Computed values

Ti$_{4}$VAl$_{3}$ (Pmma) by r2SCAN -> V-site V$_{zz}$ -1.35 ×10²¹ V/m², quadrupole asymmetry parameter for vanadium 0.26, magnitude of C$_{Q}$(V) 1.70 MHz, highest nuclear quadrupole resonance frequency of vanadium 0.362 MHz
CuPO$_{3}$ (C2/m) by r2SCAN -> Cu-site V$_{zz}$ -6.01 ×10²¹ V/m², quadrupole asymmetry parameter for copper 0.13, magnitude of C$_{Q}$(Cu) 32.0 MHz, highest nuclear quadrupole resonance frequency of copper 16.0 MHz, P-site V$_{zz}$ -5.87 ×10²¹ V/m², quadrupole asymmetry parameter for phosphorus 0.98
C$_{16}$H$_{13}$NO$_{7}$Zn (P-1) by r²SCAN+rVV10 -> N-site V$_{zz}$ -7.85 ×10²¹ V/m², quadrupole asymmetry parameter for nitrogen 0.12, magnitude of C$_{Q}$(N) 3.88 MHz, highest nuclear quadrupole resonance frequency of nitrogen 3.03 MHz, Zn-site V$_{zz}$ -6.02 ×10²¹ V/m², quadrupole asymmetry parameter for zinc 0.35
Rb$_{3}$Ac$_{3}$HfO$_{8}$ (R-3m) by r2SCAN -> Hf-site V$_{zz}$ 17.8 ×10²¹ V/m², quadrupole asymmetry parameter for hafnium 0.00, magnitude of C$_{Q}$(Hf) 1454 MHz, highest nuclear quadrupole resonance frequency of hafnium 312 MHz
Li$_{5}$ReO$_{6}$ (C2/m) by r2SCAN -> Re-site V$_{zz}$ -6.31 ×10²¹ V/m², quadrupole asymmetry parameter for rhenium 0.29, magnitude of C$_{Q}$(Re) 296 MHz, highest nuclear quadrupole resonance frequency of rhenium 87.4 MHz
CuCmOTe (P4/nmm) by r2SCAN -> Cu-site V$_{zz}$ -0.58 ×10²¹ V/m², quadrupole asymmetry parameter for copper 0.00, magnitude of C$_{Q}$(Cu) 3.08 MHz, highest nuclear quadrupole resonance frequency of copper 1.54 MHz, O-site V$_{zz}$ 0.064 ×10²¹ V/m², quadrupole asymmetry parameter for oxygen 0.00
Cs$_{2}$Cu(SeO$_{4}$)$_{2}$ (P-1) by r²SCAN+U -> Cs-site V$_{zz}$ 7.05 ×10²¹ V/m², quadrupole asymmetry parameter for cesium 0.87, magnitude of C$_{Q}$(Cs) 0.585 MHz, highest nuclear quadrupole resonance frequency of cesium 0.115 MHz, Cu-site V$_{zz}$ -9.36 ×10²¹ V/m², quadrupole asymmetry parameter for copper 0.07
LaPdAuSn (P-6m2) by r2SCAN -> Pd-site V$_{zz}$ 12.3 ×10²¹ V/m², quadrupole asymmetry parameter for palladium 0.00, magnitude of C$_{Q}$(Pd) 196 MHz, highest nuclear quadrupole resonance frequency of palladium 58.8 MHz, Sn-site V$_{zz}$ 11.5 ×10²¹ V/m², quadrupole asymmetry parameter for tin 0.00
Ba2Fe2OS2F2 (I4/mmm) by r2SCAN -> Ba-site V$_{zz}$ -3.68 ×10²¹ V/m², quadrupole asymmetry parameter for barium 0.02, magnitude of C$_{Q}$(Ba) 21.0 MHz, highest nuclear quadrupole resonance frequency of barium 10.5 MHz, Fe-site V$_{zz}$ 9.71 ×10²¹ V/m², quadrupole asymmetry parameter for iron 0.03
Ta6NbAl (Cmmm) by r2SCAN -> Nb-site V$_{zz}$ 6.40 ×10²¹ V/m², quadrupole asymmetry parameter for niobium 0.51, magnitude of C$_{Q}$(Nb) 49.5 MHz, highest nuclear quadrupole resonance frequency of niobium 8.07 MHz, Al-site V$_{zz}$ -0.69 ×10²¹ V/m², quadrupole asymmetry parameter for aluminum 0.59
Mg$_{3}$Pt$_{2}$Sn (Pmc2$_{1}$) by r2SCAN -> Sn-site V$_{zz}$ 7.91 ×10²¹ V/m², quadrupole asymmetry parameter for tin 0.19
RbScSiO$_{4}$ (P2$_{1}$/m) by r2SCAN -> Rb-site V$_{zz}$ -8.07 ×10²¹ V/m², quadrupole asymmetry parameter for rubidium 0.55, magnitude of C$_{Q}$(Rb) 26.1 MHz, highest nuclear quadrupole resonance frequency of rubidium 13.7 MHz, Sc-site V$_{zz}$ -3.59 ×10²¹ V/m², quadrupole asymmetry parameter for scandium 0.57
CaYCuS$_{3}$ (Pnma) by r2SCAN -> Ca-site V$_{zz}$ -0.97 ×10²¹ V/m², quadrupole asymmetry parameter for calcium 0.46, magnitude of C$_{Q}$(Ca) 0.955 MHz, highest nuclear quadrupole resonance frequency of calcium 0.200 MHz, Y-site V$_{zz}$ 2.47 ×10²¹ V/m², quadrupole asymmetry parameter for yttrium 0.34
La$_{3}$MgAl$_{2}$O$_{9}$ (P-3m1) by r2SCAN -> Mg-site V$_{zz}$ -0.20 ×10²¹ V/m², quadrupole asymmetry parameter for magnesium 0.00, magnitude of C$_{Q}$(Mg) 0.940 MHz, highest nuclear quadrupole resonance frequency of magnesium 0.282 MHz, Al-site V$_{zz}$ 0.01 ×10²¹ V/m²
Rb2W2O7 (P21/c) by r2SCAN -> Rb-site V$_{zz}$ -3.73 ×10²¹ V/m², quadrupole asymmetry parameter for rubidium 0.62, magnitude of C$_{Q}$(Rb) 12.0 MHz, highest nuclear quadrupole resonance frequency of rubidium 6.39 MHz, W-site V$_{zz}$ 19.6 ×10²¹ V/m², quadrupole asymmetry parameter for tungsten 0.94
Mn$_{2}$CuZn$_{6}$ (P6/mmm) by r2SCAN -> Mn-site V$_{zz}$ -3.24 ×10²¹ V/m², quadrupole asymmetry parameter for manganese 0.14, magnitude of C$_{Q}$(Mn) 25.9 MHz, highest nuclear quadrupole resonance frequency of manganese 7.73 MHz, Cu-site V$_{zz}$ -1.49 ×10²¹ V/m², quadrupole asymmetry parameter for copper 0.06